Calculated properties

LaHBr2 (P6_3/mmc, No. 194), electron carriers by r2SCAN with spin–orbit coupling (remark: The electrons are so heavy that they may hop rather than move in bands, which the calculation assumes) → Seebeck coefficient at 600 K and a carrier concentration of 1e+18 cm⁻³ -869 μV K⁻¹, Seebeck coefficient at 600 K and a carrier concentration of 1e+19 cm⁻³ -670 μV K⁻¹, Seebeck coefficient at 600 K and a carrier concentration of 1e+20 cm⁻³ -472 μV K⁻¹, Seebeck coefficient at 600 K and a carrier concentration of 1e+21 cm⁻³ -276 μV K⁻¹
Zr3AlN2 (P6_3/mmc, No. 194), neutral Zr vacancy, 2a site (0, 0, 0), Zr-rich conditions by r2SCAN → defect formation energy (no ionic relaxation) 5.05 eV, Δμ_tot 0.0 μB
TiCuTlSe3 (P2_1/m, No. 11) by r2SCAN → V/N 23.2 Å³ per atom
IrLu5LaSe2 (Amm2, No. 38) by HSE06 → electronic DOS in a window of about ±0.2 eV centered on the Fermi energy 0.560 states/eV per atom